{"compound": "rock salt ScN", "method": "DFT-PBEsol", "cell volume V (8 atoms) [Å³]": 89.63}
{"compound": "MoCuAl10", "space_group": "R-3, no. 148", "method": "PET-OMat-S (machine-learned potential)", "volume of the conventional unit cell (hexagonal axes, Z = 3) [Å³]": 564.9}
{"compound": "V2Al2B", "space_group": "Amm2, no. 38", "method": "DFT (r2SCAN)", "cell volume [Å³]": 265.7, "number of formula units Z": 4, "volume per atom [Å³]": 13.29}
{"compound": "RhGe", "space_group": "Pnma", "method": "DFT (r2SCAN)", "unit cell volume (Z = 4) [Å³]": 121.0}
{"compound": "Cs3SO4H", "space_group": "P-43m, no. 215", "method": "hybrid DFT (HSE06)", "cell volume [Å³]": 218.4, "number of formula units Z": 1}
{"compound": "Ba2SrMn2O7", "space_group": "I4/mmm, no. 139", "method": "PBE+U", "unit cell volume [Å³]": 331.2, "number of formula units Z": 2}
{"compound": "LuNi2Si2", "space_group": "I4/mmm", "method": "PET-OMat-S (machine-learned potential)", "cell volume V (10 atoms) [Å³]": 144.8}
{"compound": "Zr2Ir", "space_group": "I4/mmm", "method": "DFT-PBEsol", "unit cell volume [Å³]": 112.5, "number of atoms in the cell": 6}
{"compound": "Mo3Rh", "space_group": "Pm-3n, no. 223", "method": "DFT (r2SCAN)", "volume of the conventional unit cell [Å³]": 122.1, "number of atoms in the cell": 8, "volume per atom [Å³]": 15.26}
{"compound": "IrPtNi2Al4", "space_group": "R-3m", "method": "DFT (LDA)", "unit cell volume (hexagonal axes) [Å³]": 302.2, "number of atoms in the cell": 24}
{"compound": "MgPd3", "space_group": "P63/mmc", "method": "DFT (r2SCAN)", "unit cell volume [Å³]": 122.1, "number of atoms in the cell": 8, "volume per atom [Å³]": 15.26}
{"compound": "ZrZnAl2", "space_group": "P4/mmm, no. 123", "method": "DFT (r2SCAN)", "volume of the conventional unit cell (4 atoms) [Å³]": 66.85}